| compound | space group | theory | result |
|---|---|---|---|
| trigonal Ti4Zn2CN | P-3m1 | r2SCAN | cell volume 106.8 Å³; number of atoms in the cell 8; volume per atom 13.35 Å³ |
| monoclinic Zr3Ag2In4 | C2/m | r2SCAN | cell volume 379.6 Å³; number of atoms in the cell 18 |